1. CdSiAsP [Cc]: DD-r²SCANH with spin-orbit coupling computed VBM–CBM gap 1.8 eV
2. NiH3IO6·6H2O [Pc]: r²SCAN+rVV10 average Bader volume of Ni 8.8 Å3, average Bader volume of H 1.6 Å3, average Bader volume of I 8.5 Å3, average Bader volume of O 15.5 Å3
3. Al2Fe3B2 [Cmmm]: DFT-r2SCAN pressure derivative of the highest mode frequency 4.7 cm-1/GPa, mode Grüneisen parameter γ of the highest optical phonon 0.89, minimum mode Grüneisen parameter γ_min (ω ≥ 50 cm-1) 0.78, B0 169 GPa
4. V3CrGaSe8 [R3m]: DFT-r2SCAN average on-site IFC (Ga) 143 N/m, average on-site IFC (Cr) 152 N/m, average on-site IFC (V) 155 N/m, average on-site IFC (Se) 129 N/m
5. RhCu2Se2S [C2/m]: DFT-r2SCAN imaginary part of the interband dielectric function at 0.5 eV 28, imaginary part of the interband dielectric function at 0.75 eV 16, imaginary part of the interband dielectric function at 1 eV 19, imaginary part of the interband dielectric function at 1.25 eV 23, imaginary part of the interband dielectric function at 1.5 eV 18, imaginary part of the interband dielectric function at 2 eV 13
6. TiBa2Se4 [P2_1/m]: r²SCAN+rVV10 46 component of the elastic stiffness tensor in Voigt notation -3.6 GPa
7. TlCl2 [I4_1/a], free carriers (electrons): r²SCAN + spin-orbit coupling (S²σ/τ)_max at room temperature 17 ×10¹⁰ W/(m K² s), (S²σ/τ)_max at T = 600 K 25 ×10¹⁰ W/(m K² s), (S²σ/τ)_max at T = 900 K 26 ×10¹⁰ W/(m K² s)
8. ZrSc5C4 [C2/m]: DFT-r2SCAN ΔEf -0.7 eV atom⁻¹